{"compound": "hexagonal SmCuAl", "space_group": "No. 189", "method": "DFT (r2SCAN)", "states at Fermi level [per eV per atom]": 0.63, "unenhanced Sommerfeld coefficient [mJ/(mol K²)]": 4.47, "density [g/cm³]": 6.74}
{"compound": "Tb6Dy3Tm2Th", "space_group": "C2/m", "method": "DFT (r2SCAN)", "states at Fermi level [per eV per atom]": 1.18, "unenhanced Sommerfeld coefficient [mJ/(mol K²)]": 33.4, "density [g/cm³]": 8.77, "net moment without 4f moments [μB per formula unit]": 0.00}
{"compound": "Cu67W33 metallic glass", "method": "DFT (r2SCAN)", "remark": "a learned potential made the glass; the alloy has partly unmixed; some cells are partly ordered", "states at Fermi level [per eV per atom]": 0.49, "bare Sommerfeld coefficient [×10⁻⁴ k_B/K per atom]": 1.4}
{"compound": "Ta40Ti36Si24 metallic glass", "method": "DFT (r2SCAN)", "remark": "a learned potential made the glass", "states at Fermi level [per eV per atom]": 0.75, "bare Sommerfeld coefficient [×10⁻⁴ k_B/K per atom]": 2.2}
{"compound": "Ti63W23B14 metallic glass", "method": "DFT (r2SCAN)", "remark": "a learned potential made the glass; some cells are partly ordered", "states at Fermi level [per eV per atom]": 0.91, "bare Sommerfeld coefficient [×10⁻⁴ k_B/K per atom]": 2.5}
{"compound": "Zr52.5Cu17.9Ni14.6Al10Ti5 metallic glass", "method": "DFT (r2SCAN)", "remark": "a learned potential made the glass", "states at Fermi level [per eV per atom]": 0.87, "bare Sommerfeld coefficient [×10⁻⁴ k_B/K per atom]": 2.5}
{"compound": "amorphous Zr53Cu20Ni16Ta11", "method": "DFT (r2SCAN)", "remark": "a learned potential made the glass", "states at Fermi level [per eV per atom]": 0.91, "bare Sommerfeld coefficient [×10⁻⁴ k_B/K per atom]": 2.6}
{"compound": "amorphous Zr66Si34", "method": "DFT (r2SCAN)", "remark": "a learned potential made the glass", "states at Fermi level [per eV per atom]": 0.74, "bare Sommerfeld coefficient [×10⁻⁴ k_B/K per atom]": 2.0}
{"compound": "W59Mo31B10 metallic glass", "method": "DFT (r2SCAN)", "remark": "a learned potential made the glass; some cells are partly ordered", "states at Fermi level [per eV per atom]": 0.63, "bare Sommerfeld coefficient [×10⁻⁴ k_B/K per atom]": 1.8}
{"compound": "orthorhombic Tb2Tl", "space_group": "No. 59", "method": "DFT (r2SCAN)", "states at Fermi level [per eV per atom]": 0.45, "unenhanced Sommerfeld coefficient [mJ/(mol K²)]": 3.21, "density [g/cm³]": 10.25, "net moment without 4f moments [μB per formula unit]": 0.90, "formation energy with spin-orbit coupling [eV/atom]": -0.430}
{"compound": "W64Y36 metallic glass", "method": "DFT (r2SCAN)", "remark": "a learned potential made the glass; the alloy has partly unmixed", "states at Fermi level [per eV per atom]": 0.90, "bare Sommerfeld coefficient [×10⁻⁴ k_B/K per atom]": 2.5}
{"compound": "CuCo2O4", "space_group": "Imma", "method": "r2SCAN+U", "states at Fermi level [per eV per atom]": 0.011, "unenhanced Sommerfeld coefficient [mJ/(mol K²)]": 0.21, "density [g/cm³]": 5.95}
{"compound": "W40Ni25P25Si10 metallic glass", "method": "DFT (r2SCAN)", "remark": "a learned potential made the glass", "states at Fermi level [per eV per atom]": 0.48, "bare Sommerfeld coefficient [×10⁻⁴ k_B/K per atom]": 1.3}
{"compound": "a-Ni51N28Si21", "method": "DFT (r2SCAN)", "remark": "a learned potential made the glass; the alloy has partly unmixed", "states at Fermi level [per eV per atom]": 0.52, "bare Sommerfeld coefficient [×10⁻⁴ k_B/K per atom]": 1.4}
{"compound": "Cu58.6Zr41.4 metallic glass", "method": "DFT (r2SCAN)", "remark": "a learned potential made the glass", "states at Fermi level [per eV per atom]": 0.74, "bare Sommerfeld coefficient [×10⁻⁴ k_B/K per atom]": 2.0}
{"compound": "Ni50W50 metallic glass", "method": "DFT (r2SCAN)", "remark": "a learned potential made the glass", "states at Fermi level [per eV per atom]": 0.84, "bare Sommerfeld coefficient [×10⁻⁴ k_B/K per atom]": 2.4}
{"compound": "monoclinic Eu2ScMoO6", "space_group": "No. 14", "method": "r2SCAN+U", "states at Fermi level [per eV per atom]": 0.96, "unenhanced Sommerfeld coefficient [mJ/(mol K²)]": 22.6, "density [g/cm³]": 7.04}
{"compound": "monoclinic Na3YbAt6", "space_group": "No. 5", "method": "r2SCAN+rVV10", "states at Fermi level [per eV per atom]": 0.41, "unenhanced Sommerfeld coefficient [mJ/(mol K²)]": 9.6, "density [g/cm³]": 6.29, "formation energy with spin-orbit coupling [eV/atom]": -1.101, "states at Fermi level with spin-orbit coupling [per eV per atom]": 0.66}
{"compound": "amorphous W51B36Zr13", "method": "DFT (r2SCAN)", "remark": "a learned potential made the glass", "states at Fermi level [per eV per atom]": 0.43, "bare Sommerfeld coefficient [×10⁻⁴ k_B/K per atom]": 1.2}
{"compound": "a-Ni52W36N12", "method": "DFT (r2SCAN)", "remark": "a learned potential made the glass", "states at Fermi level [per eV per atom]": 0.72, "bare Sommerfeld coefficient [×10⁻⁴ k_B/K per atom]": 2.0}
{"compound": "amorphous Ni50B38W12", "method": "DFT (r2SCAN)", "remark": "a learned potential made the glass", "states at Fermi level [per eV per atom]": 0.48, "bare Sommerfeld coefficient [×10⁻⁴ k_B/K per atom]": 1.3}
{"compound": "Ni63Si20B17 metallic glass", "method": "DFT (r2SCAN)", "remark": "a learned potential made the glass", "states at Fermi level [per eV per atom]": 0.41, "bare Sommerfeld coefficient [×10⁻⁴ k_B/K per atom]": 1.17}
{"compound": "orthorhombic Sm3Ru", "space_group": "No. 62", "method": "DFT (r2SCAN)", "states at Fermi level [per eV per atom]": 0.79, "unenhanced Sommerfeld coefficient [mJ/(mol K²)]": 7.40, "density [g/cm³]": 8.15}
{"compound": "Ni62Zr25Si13 metallic glass", "method": "DFT (r2SCAN)", "remark": "a learned potential made the glass", "states at Fermi level [per eV per atom]": 0.64, "bare Sommerfeld coefficient [×10⁻⁴ k_B/K per atom]": 1.8}